DFT results

## TlHBr (Immm)
GGA-PBEsol results
remark: doubtful
hole effective mass (harmonic mean over directions): 0.529 m_0

## magnesite (MgCO3), (0001)-plane biaxial strain: -1.5%
GGA-PBEsol results
hole effective mass (harmonic mean over directions): 2.819 m_0
strain-induced change in total energy: 4.134 meV/atom
half-trace of the in-plane stress tensor (compression negative): -4.495 GPa

## CaLa2SnO6 (R-3)
DFT-LDA results
hole effective mass (harmonic mean over directions): 1.272 m_0

## Cd4SSe2Te (I-42m)
r²SCAN results
hole effective mass (harmonic mean over directions): 0.266 m_0

## MgCuP (P4/nmm)
r²SCAN results
hole effective mass (harmonic mean over directions): 0.197 m_0

## Y4S4TeSe (C2/m)
r2SCAN+D3(BJ) results
hole effective mass (harmonic mean over directions): 0.735 m_0
ω_max(Γ) of the simulation cell: 327.3 1/cm
ΔE_mix vs. Immm Y2S2Se and Immm Y2S2Te: 12.13 meV/atom

## BaSr2GaO4F (I4/mcm)
r²SCAN results
remark: doubtful
hole effective mass (harmonic mean over directions): 2.359 m_0

## SrCdF4 (I4_1/a)
HISS results
remark: doubtful
hole effective mass (harmonic mean over directions): 4.398 m_0

## orthorhombic tridymite (SiO2) (C2221), +2% uniaxial strain along [100], other dimensions held
r²SCAN results
remark: doubtful
hole effective mass (harmonic mean over directions): 2.290 m_0

## Ba2MgF6 (I4/mmm)
GGA-PBEsol results
remark: doubtful
hole effective mass (harmonic mean over directions): 2.363 m_0

## AlB6As7 (R3)
GGA-PBEsol results
hole effective mass (harmonic mean over directions): 0.236 m_0

## Mg2SnGeO6 (Amm2), (2,2) superlattice
r²SCAN results
remark: doubtful
hole effective mass (harmonic mean over directions): 2.099 m_0

## LiBi4Nb3O14 (C2/c)
GGA-PBEsol results
hole effective mass (harmonic mean over directions): 1.198 m_0

## CuAg2VTe4 (P-42m)
DFT-LDA results
hole effective mass (harmonic mean over directions): 0.445 m_0
polycrystalline shear modulus in the Voigt-Reuss-Hill approximation: 13.52 GPa
modulus of elasticity (Hill average): 35.21 GPa
ω_max(Γ) of the simulation cell: 276.9 1/cm
isotropic Poisson ratio (VRH): 0.302
isotropic aggregate V_P: 2.714 km s⁻¹

## Hf3ZrO8 (P-43m)
mTASK results
remark: doubtful
hole effective mass (harmonic mean over directions): 1.050 m_0

## BaCa2PSb (P4mm)
vdW-DF3-opt2 results
hole effective mass (harmonic mean over directions): 1.172 m_0

## ScHfSbO6 (P312)
GGA-PBEsol results
hole effective mass (harmonic mean over directions): 1.338 m_0
polycrystalline shear modulus in the Voigt-Reuss-Hill approximation: 82.12 GPa
modulus of elasticity (Hill average): 211.6 GPa
single-crystal elastic constant C11: 317.2 GPa
single-crystal elastic constant C12: 147.1 GPa

## Mg2SnSiAs4 (I-4), (100)-plane biaxial strain: +1%
BLYP+D3(BJ) results
hole effective mass (harmonic mean over directions): 0.223 m_0

## Sr3GeO4 (Amm2)
r²SCAN results
hole effective mass (harmonic mean over directions): 0.629 m_0

## C3H5NTe2 (P-1), pressure: 1 GPa
r2SCAN+D3(BJ) results
remark: doubtful
hole effective mass (harmonic mean over directions): 1.376 m_0

## ScGaNb2O8 (P2), 1 + 1 superlattice
DFT-LDA results
remark: doubtful
hole effective mass (harmonic mean over directions): 2.173 m_0

## Cs2Ga2As2O (C2/m)
GGA-PBEsol results
remark: doubtful
hole effective mass (harmonic mean over directions): 0.454 m_0

## HfSn2C3 (P3m1)
rev-vdW-DF2 results
hole effective mass (harmonic mean over directions): 0.497 m_0

## ordered ZnSe0.25Te0.75 (Pmm2)
GGA-PBEsol results
remark: doubtful
hole effective mass (harmonic mean over directions): 0.193 m_0

## Ag2HgSiS2Se2 (Fmm2)
SCAN results
hole effective mass (harmonic mean over directions): 0.698 m_0

## MgPbBr4 (P2/m), sheet, 2L
DFT-LDA results
hole effective mass (harmonic mean over directions): 0.879 m_0

## CaMg2S3 (P-3m1)
DFT-LDA results
hole effective mass (harmonic mean over directions): 0.488 m_0

## InSbSe2 (R3m)
HLE17 results
hole effective mass (harmonic mean over directions): 0.332 m_0

## C9H5F3MoO3 (P1), pressure: 2 GPa
r2SCAN+D3(BJ) results
remark: doubtful
hole effective mass (harmonic mean over directions): 7.818 m_0

## SrNiF6 (R-3)
M06-SX results
remark: doubtful
hole effective mass (harmonic mean over directions): 6.598 m_0

## rocksalt MgTe
LAK results
remark: doubtful
hole effective mass (harmonic mean over directions): 0.478 m_0

## CdZn4Se3Te2 (Cm)
GGA-PBEsol results
remark: doubtful
hole effective mass (harmonic mean over directions): 0.190 m_0